DFT results

PBEsol+DMFT run on V2MoTe6 [C2/m] finished: largest lasting magnetic moment of any d shell in the paramagnetic regime = 0.291 Bohr magnetons, largest unscreened (instantaneous) d-shell local moment = 1.933 Bohr magnetons, m*/m_band = 1.238
r2SCAN+U+rVV10 shifted to the HSE06 gap run on CsBaFe2Br8 [P1] finished: long-wavelength index of refraction = 1.85, ε_inf = 3.42, 589 nm refractive index = 1.96, long-wavelength birefringence = 0.061, refractive-index anisotropy at 589 nm = 0.096, optical absorption edge at 1 μm⁻¹ (direct transitions only) = 1.49 eV
r2SCAN meta-GGA run on Na2BiSbSe4 [P2/m] finished: heat of formation = -0.79 eV per atom
HSE06 hybrid DFT run on Na2TlPbCl6 [R3] finished: calculated smallest direct gap = 0.92 eV, calculated band gap with SOC = 0.77 eV
HSE06 hybrid DFT run on CsNbB2O6 [Pmn21], interstitial B (B_i) finished: E_c − ε(3+/2+) = 1.51 eV
r2SCAN meta-GGA run on Sc6PtBi2 [P-62m] (remark: metallic, and in good metals electrons carry most of the heat) finished: bulk-to-shear modulus ratio = 1.91, longitudinal wave velocity = 4.30 km s⁻¹, shear wave velocity = 2.39 km s⁻¹, average elastic wave velocity v_m = 2.66 km s⁻¹, Debye temperature θ_D = 276 K, minimum lattice contribution to the thermal conductivity = 0.62 W/m·K
r2SCAN + spin-orbit coupling run on AgCuAl2O4 [P-6m2] (remark: The undoped crystal's own electrons and holes change the coefficient by 10 μV/K or more up to 10¹⁸ per cm³ at 900 K, and the second set's often at heavier doping and lower temperature too. Those values hang on the gap, and on giving electrons and holes the same relaxation time. r2SCAN usually makes a gap too narrow. HSE06 gives these bands a gap of 2.34 eV) finished: intrinsic carrier density at 900 K = 2.1e+17 cm^-3
r2SCAN meta-GGA run on SrCa3Au [Pm-3m] finished: unscreened Drude ħω_p = 3.19 eV, energy of the lowest-lying plasmon = 4.15 eV, transparency window width above the plasmon energy = 0.07 eV, localised surface plasmon Q factor (−ε_1/ε_2) for 633 nm light = 1.0, fraction of incident sunlight absorbed by an opaque specimen = 37 %, T_lum (film thickness 10 nm) = 52 %
HSE06 hybrid DFT run on Ga6AlN3Sb4 [R3m] finished: calculated E_g = 0.00 eV
r2SCAN meta-GGA run on CaRu3O12 [R3c] finished: mean net atomic charge of Ca from Bader analysis = 1.68 e, mean net atomic charge of Ru from Bader analysis = 2.35 e, mean net atomic charge of O from Bader analysis = -0.73 e
r2SCAN+rVV10 run on sodium tetrafluoroantimonate(III) [P21/c] finished: specific heat capacity at constant volume c_V (T = 298 K) = 0.591 J g⁻¹ K⁻¹
r2SCAN meta-GGA run on TiRhIrGe [I-4m2] finished: V_zz(Ge) = 3.01 ×10²¹ V/m², germanium electric field gradient (EFG) asymmetry parameter = 0.00, magnitude of C_Q(Ge) = 14.2 MHz, highest nuclear quadrupole resonance frequency of germanium = 2.37 MHz